As2 Ca1 Cu1 Pd1 (I$\bar{4}$m2)
functional: r2SCAN
N(E$_{F}$): 0.24 per eV per atom

Ga2 Mg1 Y1 Zn2 (P$\bar{3}$m1)
functional: r2SCAN
N(E$_{F}$): 0.27 per eV per atom

Sc2Pt4SnSi (Amm2)
functional: r2SCAN
N(E$_{F}$): 0.26 per eV per atom

NdS2 (P4/nmm)
functional: r2SCAN
N(E$_{F}$): 0.15 per eV per atom